Simulation summary

NiTi2 (space group Fm-3m, cubic) by DFT-PBE → unit cell volume (12 atoms) 199.8 Å³, volume per atom 16.65 Å³
NaH3Se2O6 (space group P21/c) by revPBE+D3 → volume of the conventional unit cell (Z = 2) 285.8 Å³
RbZn2Sb2 (space group P-3m1, trigonal) by DFT-r2SCAN → conventional cell volume (Z = 1) 148.6 Å³, volume per atom 29.71 Å³
IrBe2Al (space group Fm-3m, cubic) by r²SCAN+rVV10 → volume of the conventional unit cell (Z = 4) 174.4 Å³
CuSeCl7 (space group P1, triclinic) by r²SCAN+rVV10 → volume of the conventional unit cell 226.2 Å³, number of atoms in the cell 9
La2V2Ge3 (space group P2/m, monoclinic) by DFT-r2SCAN → cell volume (70 atoms) 1502 Å³
HfSb (space group P63/mmc) by DFT-PBEsol → volume of the conventional unit cell 188.6 Å³, number of formula units Z 4, volume per atom 23.58 Å³
Ba2VSi2O7Br (space group P4bm, tetragonal) by DFT-HSE06 → unit-cell volume 402.5 Å³, number of formula units Z 2
Ca5Ag3 (space group I4/mcm, tetragonal) by DFT-r2SCAN → unit cell volume 946.2 Å³, number of atoms in the cell 32
InAl4N5 (space group R-3m) by SCAN+rVV10 → conventional cell volume (hexagonal axes) 270.8 Å³, number of formula units Z 3
cubic perovskite potassium magnesium fluoride by DFT-PBEsol → volume of the unit cell 63.60 Å³, number of formula units Z 1, volume per atom 12.72 Å³
Ir2B (space group Fm-3m) by DFT-r2SCAN → conventional cell volume (12 atoms) 149.0 Å³
MgRh5Al6 (space group Immm, orthorhombic) by DFT-r2SCAN → conventional cell volume (Z = 2) 329.5 Å³, volume per atom 13.73 Å³
rubidium metaphosphate (space group Cmcm, orthorhombic) by r²SCAN+rVV10 → volume of the unit cell (Z = 4) 359.2 Å³
FeCo2As2O9 (space group I4cm) by PBE+U → unit cell volume (56 atoms) 828.2 Å³
La2Ni2GeSi (space group P-6m2, hexagonal) by DFT-PBEsol → conventional cell volume 121.2 Å³, number of formula units Z 1
V2MoMn (space group F-43m, cubic) by MACE-MPA-0 (machine-learned potential) → unit cell volume 212.6 Å³, number of atoms in the cell 16
NaF3 (space group R-3m, rhombohedral) by WC → unit cell volume (hexagonal axes, Z = 3) 143.2 Å³, volume per atom 11.94 Å³
Lu2HfS5 (space group C2/m) by r²SCAN+D4 → unit cell volume (Z = 8) 1506 Å³
InAl4P3As2 (space group R3m, rhombohedral) by PET-OMat-S (machine-learned potential) → conventional cell volume (hexagonal axes) 688.9 Å³, number of formula units Z 3, volume per atom 22.96 Å³
Mg6PtGa2 (space group P-62m) by DFT-r2SCAN → conventional cell volume (Z = 1) 172.6 Å³
CdMnSe2 (space group P3m1, trigonal) by r²SCAN+rVV10 → unit-cell volume (Z = 1) 106.2 Å³, volume per atom 26.54 Å³
BaTi2PbO6 (space group P4/mmm, tetragonal) by DFT-r2SCAN → volume of the conventional unit cell (Z = 1) 125.0 Å³
TlSr2I5 (space group I4/mcm, tetragonal) by DFT-PBE → cell volume V 1313 Å³, number of atoms in the cell 32